DFT results

| Formula | Symmetry | Theory | Excess of the least direct gap over the band gap by HSE06 with spin-orbit coupling [eV] | Narrowing of HSE06's band gap by spin-orbit coupling [eV] |
|---|---|---|---|---|
| MgIn2Te4 | I-4, #82 | HSE06 with spin-orbit coupling | 0.00 | 0.31 |